r2SCAN+rVV10 and r2SCAN run on YInS3 (Ama2) finished: strongest Raman line = 289 cm-1, strongest Raman line percent of area = 31, strongest Raman line efficiency = 1100 ×10⁻⁹ per cm per sr, total Raman efficiency = 3500 ×10⁻⁹ per cm per sr, mean electronic permittivity = 5.07
r2SCAN run on hexagonal SrAl12O19 (P6_3mc) finished: strongest Raman line = 870 cm-1, strongest Raman line percent of area = 16, strongest Raman line efficiency = 5.4 ×10⁻⁹ per cm per sr, total Raman efficiency = 33 ×10⁻⁹ per cm per sr, mean electronic permittivity = 3.08